Calculated properties

[r2SCAN+rVV10] Tl4CeU3S12 (space group #229): atomic volume = 27.8 Å³/atom
[r2SCAN meta-GGA] Ta5W2 (space group #166): principal plasma energy ratio ħω_p,mid/ħω_p,max = 1, solar absorptivity of a planar surface = 35 %, daylight transmittance at a film thickness of 10 nm = 26 %, quasi-static Q_LSPR (−ε1/ε2) at 633 nm = 0.00, optical reflectance for 633 nm light = 49 %, ΔR between polarizations at 633 nm = 2 points
[r2SCAN+rVV10 with HSE06 band edges] Ti2CCl2/ML HfS2 (remark: this method failed a lab check: a barrier's change between two contacts, against spectra): Ec − EF at the interface = 0.253 eV, EF − Ev at the interface = 1.80 eV
[r2SCAN meta-GGA] Pb4SSe2Te (space group R3m), (11-20) surface, 4.3 Å film: surface ionization energy = 4.97 eV
[DFT (PBEsol)] CaTaNO2 (space group #99) (remark: without LO-TO splitting): ω_max(Γ) = 774 cm⁻¹
[PET-OMat-S (machine-learned potential)] NbRh8 (space group #139): frequency of the lowest Γ-point optical mode (negative values denote imaginary frequencies) = 128.6 cm⁻¹
[r2SCAN with HSE06 band edges] cubic gallium arsenide, B_Ga, at the chemical potential limit most favorable to the defect: defect formation energy at mid-gap = 1.05 eV
[r2SCAN meta-GGA] Ga2S3 (space group Imm2), at 600 K: lattice thermal conductivity along the a axis = 9.4 W m-1 K-1, lattice thermal conductivity along [010] = 4.7 W m-1 K-1, phonon thermal conductivity parallel to c = 4.2 W m-1 K-1
[r2SCAN meta-GGA] NaAlSi2O6 jadeite: average vibrational frequency of the sodium atoms = 214 cm⁻¹, average vibrational frequency of the aluminum atoms = 403 cm⁻¹, average vibrational frequency of the silicon atoms = 602 cm⁻¹, average vibrational frequency of the oxygen atoms = 538 cm⁻¹
[r2SCAN meta-GGA] MnPt5 (010) (space group #12), top layer MnPt, then 2 Pt and, on the other side, top layer 2 Pt, then 2 Pt: mean E_surf = 2.00 J/m2, mean tensile surface stress τ (in-plane average) = 1.1 N/m
[r2SCAN+rVV10] LiTl2U2S6 (space group C2/m): maximum sphere-projected spin moment = 1.56 μ_B
[r2SCAN, Reuss's bound at 300 K] beryllium (space group #194): compression modulus = 117 GPa; vs experimental value: bulk modulus 115.1 GPa